Within GGA-PBEsol, Zr2N2O (space group I4/mmm) is found to have a unit cell volume of 175.6 Å³, a number of atoms in the cell of 10 and a volume per atom of 17.56 Å³. Within r2SCAN+rVV10, ZnCuNiTi (space group F-43m) is found to have a volume of the conventional unit cell (Z = 4) of 200.7 Å³.